Fe3Sn2Pb (Amm2) by DFT-PBEsol → unit-cell volume 214.3 Å³, number of formula units Z 2
HfNb2Ru3 (P4/mmm) by DFT-PBEsol → unit cell volume 94.89 Å³, number of atoms in the cell 6
ordered Hf0.5Zr1.5C (R-3m) by DFT (r2SCAN) → volume of the unit cell (hexagonal axes, 36 atoms) 619.2 Å³
RbMg2BO3F2 (R32) by DFT-PBE → cell volume V (hexagonal axes) 483.6 Å³, number of atoms in the cell 27, volume per atom 17.91 Å³